Calculated properties

When cubic Ag1 In16 O32 Zn7 (P-43m, #215) is calculated with r²SCANh, the calculated band gap is 0.9 eV.

When trigonal Co1 Rh1 Sb2 (P-3m1, #164) is calculated with r²SCAN + SOC, the anisotropy constant K is 0.21 MJ/m³ and the magnetic anisotropy energy (MAE) is 0.095 meV per magnetic atom.

When Y3Pd12Ga (P4/mmm) is calculated with DFT-r2SCAN, the Ga 4p orbital occupancy per atom is 1.9 and the normalized first moment of the occupied Ga 4p projected density of states about E_F is -3.90 eV.

When zinc incorporated on the indium sublattice paired with a missing indium atom in bixbyite In2O3 (Ia-3, #206) is calculated with DFT-HSE06 (remark: Zn_In–v_In(-4) may not be converged), the metastable charge-state transition level (3−/4−) referenced to the VBM is 2.52 eV and the metastable charge-state transition level (3−/4−) under the CBM is 0.08 eV.

When orthorhombic Nb4 Zn1 (Fmmm, #69) is calculated with DFT-r2SCAN, the color coordinate L* is 81, the color coordinate a* is 1, the CIELAB b* (+ yellow, − blue) is 5 and the CIELAB chroma C* is 5.

When hexagonal Al2 Au3 Mg3 (P63/mcm, #193) is calculated with DFT-r2SCAN, the elastic modulus c11 is 149 GPa, the elastic modulus c12 is 72.1 GPa, the elastic modulus c13 is 59.3 GPa, the elastic modulus c33 is 158 GPa and the elastic modulus c44 is 39.1 GPa.

When tetrataenite (NiFe) is calculated with DFT-r2SCAN (remark: without LO-TO splitting), the top zone-centre optical mode is 307 cm^-1.

We ran DFT-r2SCAN on trigonal Bi1 Ni1 O6 Te1(10-12) surface (P-31c, #163) (2 O termination above 2 O and NiTe) and found that its occupied surface-state energy relative to the VBM is 0.24 eV and its direction-averaged surface stress (tensile positive) is 1.3 N/m.

We ran DFT-r2SCAN on Zr4Al2S (C2/m) and found that its imaginary part of the dielectric constant due to interband transitions at 0.5 eV is 36, its imaginary part of the dielectric constant due to interband transitions at 0.75 eV is 34, its imaginary part of the dielectric constant due to interband transitions at 1 eV is 28, its imaginary part of the dielectric constant due to interband transitions at 1.25 eV is 23, its imaginary part of the dielectric constant due to interband transitions at 1.5 eV is 21 and its imaginary part of the dielectric constant due to interband transitions at 2 eV is 18.

We ran DFT-HSE06 on monoclinic Cl2 P1 Zn2 (C2/m, #12) (lattice parameters set to Hg2PCl2 values) and found that its calculated lowest direct bandgap is 3.207 eV.

We ran DFT-r2SCAN on cubic Co1 Sr1 Y3 (Pm-3m, #221) and found that its imaginary part of the dielectric constant due to interband transitions at 0.5 eV is 63, its imaginary part of the dielectric constant due to interband transitions at 0.75 eV is 31, its imaginary part of the dielectric constant due to interband transitions at 1 eV is 23, its imaginary part of the dielectric constant due to interband transitions at 1.25 eV is 18, its imaginary part of the dielectric constant due to interband transitions at 1.5 eV is 21 and its imaginary part of the dielectric constant due to interband transitions at 2 eV is 17.

We ran DFT-PBEsol on a neutral missing gold atom in tetragonal Au2 Nb1 (I4/mmm, #139) (calculated in a cell of 27 atoms) and found that its density of states N(E) averaged over approximately E_F ± 0.4 eV is 0.717 states/eV per atom.

We ran r²SCAN+U on trigonal F6 Pu1 Rb1 Tl1 (P-31c, #163) and found that its Pu 6d orbital occupancy per atom is 1.2, its plutonium 6d band centre (filled states only, valence band top at zero) is -3.77 eV, its Pu 5f orbital occupancy per atom is 4.7, its plutonium 5f band centre (filled states only, valence band top at zero) is -1.21 eV, its F 2p orbital occupancy per atom is 5.5 and its fluorine 2p band centre (filled states only, valence band top at zero) is -3.09 eV.

We ran DFT-r2SCAN on CsGeSbBr6 (P312) and found that its heat of formation is -1.1 eV atom⁻¹.

When cubic Ba2 O6 Ta1 Yb1 (Fm-3m, #225) is calculated with r²SCAN+rVV10, the cohesive energy is 6.67 eV atom⁻¹.

We ran r²SCAN with HSE06 band edges on silicon(110) covered by gadolinium disilicide, with Sb segregation (remark: this method failed its lab check; 4f levels left out) and found that its barrier height Φ_Bn is 0.74 eV and its barrier height Φ_Bp is 0.38 eV.

When tetragonal Au3 Ba1 Ga4 (P4/mmm, #123) is calculated with DFT-r2SCAN, the color coordinate L* is 87, the color coordinate a* is -3, the CIELAB b* (+ yellow, − blue) is 5 and the CIELAB chroma C* is 6.

When rhombohedral C8 Pd1 Sb8 Zr12(0001) surface (R-3m, #166) (a different cut) is calculated with DFT-r2SCAN, the E_surf is 0.3 J m⁻².

We ran DFT-r2SCAN on orthorhombic Ac1 N4 Rb2 Re1 (Pmn21, #31) and found that its formation energy relative to the convex hull is 13 meV per atom, its cohesive energy of the solid is 4.66 eV atom⁻¹, its ρ is 6.07 g/cm³ and its formation energy with SOC is -0.686 eV atom⁻¹.

We ran DFT-r2SCAN on tetragonal Ba1 In2 O6 Sr2 (I4/mmm, #139) and found that its volume is 16 A^3/atom.

When orthorhombic Ag1 Pd1 (Pmmn, #59) (lattice parameters set to AuAg values) is calculated with PBEsol+DMFT, the long-time d-shell moment in the paramagnet (maximum over sites) is 0.021 μ_B, the largest instantaneous d-shell magnetic moment is 0.596 μ_B and the quasiparticle mass enhancement is 1.052.

When orthorhombic Cd3 S1 Te2 (Imm2, #44) is calculated with DFT-r2SCAN (remark: without LO-TO splitting), the top zone-centre optical mode is 261 cm^-1.

When rhombohedral Ca4 Ir1 O6 (R-3c, #167) is calculated with DFT-r2SCAN, the O-site V_zz is 8.76 ×10²¹ V/m², the electric field gradient asymmetry η at the oxygen nucleus is 0.14, the unsigned quadrupole coupling constant (QCC) of O is 5.42 MHz and the highest NQR transition frequency for O is 1.62 MHz.

We ran DFT-HSE06 on a (100) film of V4N3 (about 8 Å thick, with Nb for the outermost V) and found that its calculated band gap is 0.0 eV.